DFT-r2SCAN predicts that RhAsS (Pca21) has an rms displacement of S along one axis at 0 K of 4.2 pm, an rms displacement of S along one axis at 300 K of 6.0 pm, an rms displacement of As along one axis at 0 K of 3.4 pm, an rms displacement of As along one axis at 300 K of 5.7 pm, an rms displacement of Rh along one axis at 0 K of 3.0 pm and an rms displacement of Rh along one axis at 300 K of 5.3 pm.
DFT-r2SCAN gives Sr3(BO3)2 (R-3c) an rms displacement of B along one axis at 0 K of 5.5 pm, an rms displacement of B along one axis at 300 K of 9.1 pm, an rms displacement of O along one axis at 0 K of 6.1 pm, an rms displacement of O along one axis at 300 K of 10.6 pm, an rms displacement of Sr along one axis at 0 K of 4.1 pm and an rms displacement of Sr along one axis at 300 K of 9.4 pm.
DFT-r2SCAN gives GaAl2As3 (Cc) an rms displacement of Al along one axis at 0 K of 5.1 pm, an rms displacement of Al along one axis at 300 K of 9.0 pm, an rms displacement of Ga along one axis at 0 K of 4.3 pm, an rms displacement of Ga along one axis at 300 K of 9.1 pm, an rms displacement of As along one axis at 0 K of 4.0 pm and an rms displacement of As along one axis at 300 K of 8.4 pm.